Simulation summary

Ca3IrO5 in No. 15 by r²SCAN -> ρ 5.38 g/cm³, E_hull (compound itself excluded from the hull) 95 meV/atom, cohesive energy per atom 5.46 eV atom⁻¹
amorphous Se-Sb (15 at.% Sb, balance Se) by r2SCAN+rVV10 -> mass density 4.580 g/cm³, elastic modulus (E) 13.530 GPa, average bond length 2.482 angstrom
Li2MgNi3H9 in No. 164 by r²SCAN -> ρ 3.614 g/cm³, average nearest-neighbor distance ⟨dNN⟩ 1.744 angstrom, lattice parameter a 4.593 angstrom, c-axis lattice parameter 5.616 angstrom, average distance between Li and its 12 nearest neighbours 2.296 angstrom, average distance between Mg and its 12 nearest neighbours 2.297 angstrom
ordered Cs2NaP0.5As0.5 in No. 187 by r²SCAN -> ρ 3.556 g/cm³, average nearest-neighbor distance ⟨dNN⟩ 3.385 angstrom, lattice parameter a 5.360 angstrom, c-axis lattice parameter 12.83 angstrom, average distance from the Cs site to its 11 nearest neighbors 3.844 angstrom
ZrCu2Si2 in I4/mmm by r²SCAN -> ρ 6.40 g/cm³, E_hull (compound itself excluded from the hull) -15 meV/atom, cohesive energy per atom 5.06 eV atom⁻¹, density of states at the Fermi level 0.20 per eV per atom
RbCuZnS2 in No. 67 by HSE -> ρ 3.853 g/cm³, average nearest-neighbor distance ⟨dNN⟩ 2.461 angstrom, lattice parameter a 6.036 angstrom, unit cell dimension b 13.54 angstrom, c-axis lattice parameter 5.875 angstrom, average distance between Cu and its 2 nearest neighbours 2.162 angstrom [observed: RbCuZnS2 (tetragonal): density = 4.34 g/cm³ (calculated from X-ray cell)]
TaNbSi2N6 in C2/c by r²SCAN -> ρ 5.94 g/cm³, cohesive energy per atom 6.38 eV atom⁻¹
amorphous IGTO (In:Sn:Ga = 77:17:6) by r2SCAN+rVV10 (remark: a learned potential made the glass) -> mass density 6.80 g/cm³
LaLu2O3N in No. 62 by r²SCAN -> ρ 9.28 g/cm³, cohesive energy per atom 6.91 eV atom⁻¹
TiWO4 in P21/c by r²SCAN -> ρ 7.66 g/cm³, E_hull (compound itself excluded from the hull) 28 meV/atom, cohesive energy per atom 6.69 eV atom⁻¹, density of states at the Fermi level 0.09 per eV per atom
YPSe4 in No. 2 by r2SCAN+rVV10 -> ρ 4.47 g/cm³, E_hull (compound itself excluded from the hull) -31 meV/atom, cohesive energy per atom 4.10 eV atom⁻¹
amorphous In-Al-O (cation ratio In:Al = 62:38) by r2SCAN+rVV10 (remark: a learned potential made the glass) -> mass density 5.599 g/cm³, elastic modulus (E) 115.366 GPa, average cation coordination number 5.142, average bond length 2.035 angstrom, energy of formation ΔEf -2.311 eV atom⁻¹
Sc2WTe5 in No. 12 by r2SCAN+rVV10 -> ρ 6.65 g/cm³, E_hull (compound itself excluded from the hull) 123 meV/atom, cohesive energy per atom 4.49 eV atom⁻¹, density of states at the Fermi level 0.24 per eV per atom
SiTeSe in No. 14 by r2SCAN+rVV10 -> ρ 4.10 g/cm³, cohesive energy per atom 3.62 eV atom⁻¹
amorphous Fe53P20Cr18Zr9 by r²SCAN (remark: a learned potential made the glass) -> mass density 6.73 g/cm³
Cs2HgTe2 in No. 12 by GGA-PBEsol -> ρ 4.857 g/cm³, average nearest-neighbor distance ⟨dNN⟩ 3.120 angstrom, lattice parameter a 16.77 angstrom, unit cell dimension b 5.871 angstrom, c-axis lattice parameter 5.058 angstrom, conventional unit cell angle β 97.67 deg
HfCoGa5 in No. 123 by r²SCAN -> ρ 8.88 g/cm³, E_hull (compound itself excluded from the hull) -20 meV/atom, cohesive energy per atom 3.96 eV atom⁻¹, density of states at the Fermi level 0.32 per eV per atom
Co-B-Ta glass (23 at.% B and 6 at.% Ta, balance Co) by r²SCAN (remark: a learned potential made the glass) -> mass density 9.23 g/cm³
TiIn2C in P3m1 by r²SCAN -> ρ 6.57 g/cm³, E_hull (compound itself excluded from the hull) 345 meV/atom, cohesive energy per atom 4.42 eV atom⁻¹, density of states at the Fermi level 0.19 per eV per atom
ZnIn2Te4 in P2/m by r2SCAN+rVV10 -> ρ 5.83 g/cm³, E_hull (compound itself excluded from the hull) 49 meV/atom, cohesive energy per atom 2.85 eV atom⁻¹ [observed: ZnIn2Te4 (chalcopyrite type): density = 5.825 g/cm³ (X-ray density)]
ordered SnS0.25Se0.5Te0.25 in No. 10 by r²SCAN -> ρ 5.902 g/cm³, average nearest-neighbor distance ⟨dNN⟩ 2.999 angstrom, lattice parameter a 7.418 angstrom, unit cell dimension b 4.290 angstrom, c-axis lattice parameter 7.432 angstrom, conventional unit cell angle β 109.5 deg
Pt2AgCu in No. 99 by r²SCAN -> ρ 15.79 g/cm³, average nearest-neighbor distance ⟨dNN⟩ 2.674 angstrom, lattice parameter a 2.772 angstrom, c-axis lattice parameter 7.690 angstrom, average distance from the Ag site to its 12 nearest neighbors 2.780 angstrom
Cu2NiMn3O8 in No. 12 by r2SCAN+U -> ρ 4.80 g/cm³, E_hull (compound itself excluded from the hull) 96 meV/atom
NdCrO3 in Pnma by r2SCAN+U -> ρ 7.02 g/cm³, E_hull (compound itself excluded from the hull) -116 meV/atom [observed: density = 7.088 g/cm³ (perovskite, from unit-cell volume)]